{"compound": "tetragonal La₄Cu", "space_group": "I4/m", "method": "r2SCAN", "mean Bader basin volume (La) [Å³]": 34.0, "mean Bader basin volume (Cu) [Å³]": 27.5}
{"compound": "orthorhombic C₅H₈N₂S", "space_group": "Cmcm", "method": "r2SCAN + spin-orbit coupling", "valence spin splitting [meV]": 0.00, "valence spin splitting coefficient α [eV Å]": 0.00, "conduction spin splitting [meV]": 0.00, "conduction spin splitting coefficient α [eV Å]": 0.00}
{"compound": "rhombohedral Sc₄Ag₂InGa", "space_group": "R-3m", "method": "r2SCAN", "field gradient Vzz (Ag) [×10²¹ V/m²]": 0.03, "field gradient Vzz (In) [×10²¹ V/m²]": 0.04, "field gradient's asymmetry (In)": 0.00, "quadrupole coupling size (In) [MHz]": 0.779, "highest NQR line (In) [MHz]": 0.130, "field gradient Vzz (Ga) [×10²¹ V/m²]": -0.41}
{"compound": "orthorhombic Sr₂MgP₂", "space_group": "Cmc2₁", "method": "r2SCAN + spin-orbit coupling", "undoped conductivity over relaxation time (900 K) [×10¹⁸ per Ω m s]": 0.00024}
{"compound": "orthorhombic La₃Pd₂Sn₇", "space_group": "Cmmm", "method": "r2SCAN", "volume [Å³ per atom]": 26}
{"compound": "rhombohedral Sr₂CaPdPt₈", "space_group": "R-3m", "method": "r2SCAN", "electrons per atom (filled shells, Pd 4d)": 9.4, "band centre from the Fermi level (filled shells, Pd 4d) [eV]": -2.92, "electrons per atom (filled shells, Pt 5d)": 9.1, "band centre from the Fermi level (filled shells, Pt 5d) [eV]": -3.19}
{"compound": "LuAP (lutetium orthoaluminate)", "system": "selenium interstitial (Seᵢ)", "method": "r2SCAN, against HSE06's band edges", "defect's donor level, below the conduction-band bottom [eV]": 4.37, "defect's acceptor level, above the valence-band top [eV]": 4.02, "defect's deepest level, from the nearer band edge [eV]": 3.74}
{"compound": "orthorhombic LaZn₂AlSi", "space_group": "Imm2", "method": "r2SCAN", "interband ε2 (3 eV)": 18, "interband ε2 (5 eV)": 7.3}
{"compound": "rhombohedral ZnP₂N₄", "space_group": "R-3", "method": "derived from first-order quasi-harmonic phonons in HSE06 (with r2SCAN's k-mesh correction)", "thermoelastic relaxation strength at 300 K by HSE06 [parts per thousand]": 1.39}
{"compound": "Al₀.₆₈₇₅Ga₀.₃₁₂₅N–In₀.₂₅Al₀.₇₅N heterointerface on a (0001) GaN substrate", "method": "HSE06 + spin-orbit coupling", "theoretical first layer's gap [eV]": 4.447, "theoretical second layer's gap [eV]": 3.569}
{"compound": "orthorhombic BaMg₃Ga₂", "space_group": "Immm", "method": "r2SCAN", "electrons per atom (filled shells, Ba 5p)": 6.0, "band centre from the Fermi level (filled shells, Ba 5p) [eV]": -13.99, "electrons per atom (filled shells, Ga 4s)": 1.6, "band centre from the Fermi level (filled shells, Ga 4s) [eV]": -5.96, "electrons per atom (filled shells, Ga 4p)": 3.6, "band centre from the Fermi level (filled shells, Ga 4p) [eV]": -1.75}
{"compound": "hexagonal Zr₃Ru₃SiP₂", "space_group": "P-62m", "method": "r2SCAN", "bulk modulus [GPa]": 218}